First-principles data

W3MoTe2Se6 (P-6m2), at 600 K / r2SCAN+rVV10 / frequency below which heat is carried (50%): 65 cm-1 / frequency below which heat is carried (90%): 104 cm-1
Hf2MoO6 (P-1), at 300 K / r2SCAN+U / frequency below which heat is carried (50%): 77 cm-1 / frequency below which heat is carried (90%): 210 cm-1
monoclinic Gd2 Ge1 O5 (No. 15), at 300 K / DFT (r2SCAN) / frequency below which heat is carried (50%): 42 cm-1 / frequency below which heat is carried (90%): 140 cm-1
AgAl5S8 (F-43m), at 600 K / DFT (r2SCAN) / frequency below which heat is carried (50%): 57 cm-1 / frequency below which heat is carried (90%): 229 cm-1